| Formula | Space group | Functional | Result |
|---|---|---|---|
| fergusonite yttrium tantalate | No. 15 | r²SCAN | V_zz(Y) -3.44 ×10²¹ V/m²; EFG asymmetry parameter η at the Y site 0.95; V_zz(Ta) -26.0 ×10²¹ V/m²; EFG asymmetry parameter η at the Ta site 0.21; absolute value of eQV_zz/h at the tantalum nucleus 1990 MHz; highest Ta NQR frequency 424 MHz |
| LaMgIn5 | No. 123 | r²SCAN | V_zz(La) -3.49 ×10²¹ V/m²; EFG asymmetry parameter η at the La site 0.00; absolute value of eQV_zz/h at the lanthanum nucleus 17.4 MHz; highest La NQR frequency 3.73 MHz; V_zz(Mg) -0.38 ×10²¹ V/m²; EFG asymmetry parameter η at the Mg site 0.00 |
| C3H5NO3 | No. 14 | r2SCAN+rVV10 | V_zz(N) -6.77 ×10²¹ V/m²; EFG asymmetry parameter η at the N site 0.35; absolute value of eQV_zz/h at the nitrogen nucleus 3.35 MHz; highest N NQR frequency 2.80 MHz |
| Cs3Cu2SnBr9 | P-3m1 | r2SCAN+rVV10 | V_zz(Cu) 0.67 ×10²¹ V/m²; EFG asymmetry parameter η at the Cu site 0.00; absolute value of eQV_zz/h at the copper nucleus 3.55 MHz; highest Cu NQR frequency 1.78 MHz; V_zz(Sn) 0.41 ×10²¹ V/m²; EFG asymmetry parameter η at the Sn site 0.00 |
| CaVAsO6 | No. 163 | r²SCAN | V_zz(O) 6.90 ×10²¹ V/m²; EFG asymmetry parameter η at the O site 0.45; absolute value of eQV_zz/h at the oxygen nucleus 4.27 MHz; highest O NQR frequency 1.23 MHz |
| Zr3Zn4Al2 | No. 12 | r²SCAN | V_zz(Al) 2.17 ×10²¹ V/m²; EFG asymmetry parameter η at the Al site 0.11; absolute value of eQV_zz/h at the aluminum nucleus 7.67 MHz; highest Al NQR frequency 2.30 MHz |
| BaLaCo4As4 | No. 123 | r²SCAN | V_zz(Ba) -7.52 ×10²¹ V/m²; EFG asymmetry parameter η at the Ba site 0.00; absolute value of eQV_zz/h at the barium nucleus 42.9 MHz; highest Ba NQR frequency 21.5 MHz; V_zz(La) -2.18 ×10²¹ V/m²; EFG asymmetry parameter η at the La site 0.00 |
| Ti4AlCO2 | No. 194 | r²SCAN | V_zz(Al) -3.90 ×10²¹ V/m²; EFG asymmetry parameter η at the Al site 0.00; absolute value of eQV_zz/h at the aluminum nucleus 13.8 MHz; highest Al NQR frequency 4.15 MHz; V_zz(C) 0.28 ×10²¹ V/m²; EFG asymmetry parameter η at the C site 0.00 |
| C4H4Cl6Ga2N2 | P21/c | r2SCAN+rVV10 | V_zz(Ga) 6.27 ×10²¹ V/m²; EFG asymmetry parameter η at the Ga site 0.33; absolute value of eQV_zz/h at the gallium nucleus 25.9 MHz; highest Ga NQR frequency 13.2 MHz; V_zz(N) -5.78 ×10²¹ V/m²; EFG asymmetry parameter η at the N site 0.37 |
| calcium hydride iodide (CaHI) | No. 129 | r2SCAN+rVV10 | V_zz(Ca) 1.40 ×10²¹ V/m²; EFG asymmetry parameter η at the Ca site 0.00; absolute value of eQV_zz/h at the calcium nucleus 1.38 MHz; highest Ca NQR frequency 0.296 MHz; V_zz(H) -0.062 ×10²¹ V/m²; EFG asymmetry parameter η at the H site 0.00 |
| WFe2Ni | I-4m2 | r²SCAN | V_zz(W) 4.34 ×10²¹ V/m²; EFG asymmetry parameter η at the W site 0.00; V_zz(Ni) -1.02 ×10²¹ V/m²; EFG asymmetry parameter η at the Ni site 0.00; absolute value of eQV_zz/h at the nickel nucleus 4.01 MHz; highest Ni NQR frequency 2.00 MHz |
| Li2SrTa2O7 | No. 63 | r²SCAN | V_zz(Li) 0.16 ×10²¹ V/m²; EFG asymmetry parameter η at the Li site 0.60; absolute value of eQV_zz/h at the lithium nucleus 0.154 MHz; highest Li NQR frequency 0.082 MHz; V_zz(Sr) -2.50 ×10²¹ V/m²; EFG asymmetry parameter η at the Sr site 0.59 |
| LiFeAs2O7 | C2 | r2SCAN+U | V_zz(Li) 0.191 ×10²¹ V/m²; EFG asymmetry parameter η at the Li site 0.69; absolute value of eQV_zz/h at the lithium nucleus 0.184 MHz; highest Li NQR frequency 0.099 MHz; V_zz(Fe) 1.81 ×10²¹ V/m²; EFG asymmetry parameter η at the Fe site 0.36 |
| CaAl2Si2-type BaCd2As2 | P-3m1 | r2SCAN+rVV10 | V_zz(Ba) -1.51 ×10²¹ V/m²; EFG asymmetry parameter η at the Ba site 0.00; absolute value of eQV_zz/h at the barium nucleus 8.64 MHz; highest Ba NQR frequency 4.32 MHz; V_zz(Cd) 1.61 ×10²¹ V/m²; EFG asymmetry parameter η at the Cd site 0.00 |
| C12H10Br2CdN4S2 | C2/c | r2SCAN+rVV10 | V_zz(Cd) 4.99 ×10²¹ V/m²; EFG asymmetry parameter η at the Cd site 0.96; V_zz(S) 21.1 ×10²¹ V/m²; EFG asymmetry parameter η at the S site 0.34; absolute value of eQV_zz/h at the sulfur nucleus 35.5 MHz; highest S NQR frequency 18.1 MHz |
| Ca3Ni4Sn4 | No. 217 | r²SCAN | V_zz(Ca) -4.34 ×10²¹ V/m²; EFG asymmetry parameter η at the Ca site 0.00; absolute value of eQV_zz/h at the calcium nucleus 4.29 MHz; highest Ca NQR frequency 0.918 MHz; V_zz(Ni) -0.96 ×10²¹ V/m²; EFG asymmetry parameter η at the Ni site 0.00 |